First-principles data

PbFeF5 in C2/c, no. 15; r2SCAN+U; total magnetic moment per formula unit: 0.00 μB
zinc-blende cobalt mononitride; r2SCAN+rVV10; total magnetic moment per formula unit: 0.00 μB
ScInO3 in R3c; HSE06 hybrid DFT; total magnetic moment per formula unit: 0.00 μB
Li2YbMgS3 in Pnma; r2SCAN meta-GGA; total magnetic moment per formula unit: 0.00 μB
Na4ZnP2 in R-3m, no. 166; r2SCAN+rVV10; total magnetic moment per formula unit: 0.00 μB
FeNi5 in P-3m1, no. 164; r2SCAN meta-GGA (remark: another spin order may be lower); total magnetic moment per formula unit: 6.40 μB
Fe6RhP in I4/mmm, no. 139; r2SCAN meta-GGA; total magnetic moment per formula unit: 17.88 μB
NiAsS3 in C2/m, no. 12; r2SCAN+rVV10; total magnetic moment per formula unit: 0.00 μB
Mn2Cr3WB8 in C2, no. 5; DFT (PBEsol) (remark: another spin order may be lower); total magnetic moment per formula unit: 2.42 μB
NbTeBr in C2/m, no. 12; r2SCAN+D4; total magnetic moment per formula unit: 0.00 μB
TiAu3Zn5 in P63/mcm, no. 193; r2SCAN meta-GGA; total magnetic moment per formula unit: 0.00 μB
LiLa2CrO6 in P-1; r2SCAN+U; total magnetic moment per formula unit: 1.0 μB